{"formula": "Ca5STe4", "sg": "I-4m2, #119", "xc": "GGA-PBEsol", "wavenumber of the lowest-lying optical phonon at the Brillouin zone centre (negative if imaginary) [1/cm]": 23.22, "mean electronic dielectric constant ε_∞": 4.958, "zero-frequency electronic refractive index (directional average)": 2.227, "birefringence n_∥ − n_⊥ relative to the optic axis": -0.042}
{"formula": "Cu4SnSiS6", "sg": "Cm", "case": "-1.2% biaxial strain in the (001) plane", "xc": "GGA-PBEsol", "wavenumber of the lowest-lying optical phonon at the Brillouin zone centre (negative if imaginary) [1/cm]": 61.16}
{"formula": "KGdTe2", "sg": "R-3m, #166", "case": "under uniaxial strain of -0.8% in the [0001] direction", "xc": "r²SCAN", "wavenumber of the lowest-lying optical phonon at the Brillouin zone centre (negative if imaginary) [1/cm]": 89.12}
{"formula": "KAuSe2O8", "sg": "P-1, #2", "case": "using the RbAuSe2O8 cell parameters", "xc": "r²SCAN", "wavenumber of the lowest-lying optical phonon at the Brillouin zone centre (negative if imaginary) [1/cm]": 36.63, "mean electronic dielectric constant ε_∞": 3.161, "zero-frequency electronic refractive index (directional average)": 1.778}